First-principles data

Task: estimate the GGA-PBEsol result for Al₃P₂Sb [P3m1].
Answer: volume of the conventional unit cell 138.9 Å³ and number of atoms in the cell 6

Q: What does GGA-PBEsol give for Heusler LuCu2In [Fm-3m]?
A: The unit-cell volume (16 atoms) is 267.7 Å³.

Task: estimate the GGA-PBEsol result for PdAuAgCu [P4mm].
Answer: cell volume V 59.41 Å³ and number of atoms in the cell 4

Task: estimate the PET-OMat-S (machine-learned potential) result for Si3Ni2 [I4/mmm].
Answer: cell volume (10 atoms) 123.1 Å³

Task: estimate the PET-OMat-S (machine-learned potential) result for Hg₂Zn₃S₂Se₃ [R3m].
Answer: conventional cell volume (hexagonal axes) 746.7 Å³ and number of formula units Z 3

Q: What does N12 give for ordered Cd₀.₅Hg₀.₅Se [Cm]?
A: The unit cell volume (16 atoms) is 465.0 Å³ and the volume per atom is 29.06 Å³.

Q: What does GGA-PBEsol give for ZrMg [Pm3̄m]?
A: The cell volume V is 42.43 Å³ and the number of atoms in the cell is 2.

Task: estimate the GGA-PBE result for α-Ta₂C [P3̄m1].
Answer: unit-cell volume 41.94 Å³, number of formula units Z 1 and volume per atom 13.98 Å³

Task: estimate the r2SCAN+D3 result for Tl₃VS₄ [I4̄3m].
Answer: unit cell volume (Z = 2) 424.5 Å³

Task: estimate the r²SCAN result for Fe₃CoIr₂ [P3̄m1].
Answer: unit cell volume 78.06 Å³ and number of formula units Z 1

Q: What does PET-MAD-S 1.6 (machine-learned potential) give for L12 YAl3 [Pm-3m]?
A: The volume of the unit cell is 76.78 Å³ and the number of atoms in the cell is 4.

Q: What does LDA give for CdZn₄S₂Se₃ [R3m]?
A: The cell volume V (hexagonal axes) is 645.4 Å³ and the number of formula units Z is 3.